First-principles data

| crystal | symmetry | theory | result |
|---|---|---|---|
| barium zinc sulfide (BaZnS₂) | P4₂/m | MACE-MPA-0 (machine-learned potential) | cell volume (8 atoms) 266.5 Å³ |
| Y₅Cu₄Ga intermetallic | P4/mmm | DFT-PBEsol | unit cell volume 204.5 Å³; number of formula units Z 1 |
| Pt4Ag2Se3S3 | P3m1 | PET-OMat-S+D3(BJ) (machine-learned potential) | conventional cell volume (12 atoms) 226.4 Å³ |
| bismuth magnesium vanadium oxide (BiMg₂VO₆) | Pnma | HSE06+D3 | cell volume V 511.2 Å³; number of formula units Z 4 |
| Ti₂ZnAl intermetallic | P4/mmm | DFT (r2SCAN) | unit cell volume (Z = 1) 63.28 Å³; volume per atom 15.82 Å³ |
| Sr2Zn5Sn | Cmcm | DFT (r2SCAN) | conventional cell volume 718.1 Å³; number of atoms in the cell 32; volume per atom 22.44 Å³ |
| Rb₂LiOCl | P4/mmm | DFT (r2SCAN) | unit cell volume 119.9 Å³; number of formula units Z 1 |
| ZrTiN₂Cl₂ | Pmm2 | DFT (LDA) | volume of the unit cell 102.8 Å³; number of formula units Z 1 |
| Ru₂TiAl intermetallic | P4/mmm | DFT (r2SCAN) | unit cell volume (4 atoms) 55.20 Å³ |
| MgZnGeO₄ | Imma | rigid-ion Morse (force field) | unit cell volume (Z = 4) 285.7 Å³; volume per atom 10.20 Å³ |
| Cd7S2Se3Te2 | R3m | DFT (r2SCAN) | unit-cell volume (hexagonal axes, 42 atoms) 1240 Å³; volume per atom 29.53 Å³ |
| LaAuSbH | P3m1 | PET-MAD-S 1.6 (machine-learned potential) | unit cell volume 83.70 Å³; number of formula units Z 1 |
| Zr2Ni4AlSb | C2/m | hybrid DFT (HSE06) | unit cell volume (Z = 2) 241.0 Å³ |
| Sr3EuMg4Bi8 | Amm2 | MACE-MPA-0 (machine-learned potential) | volume of the conventional unit cell 1034 Å³; number of formula units Z 2; volume per atom 32.30 Å³ |
| BaU₂B₂O₁₀ | C2/m | DFT (r2SCAN) | unit cell volume (Z = 4) 982.8 Å³ |
| Sn₄Si₅Ge | Imm2 | DFT (r2SCAN) | unit cell volume (20 atoms) 517.4 Å³; volume per atom 25.87 Å³ |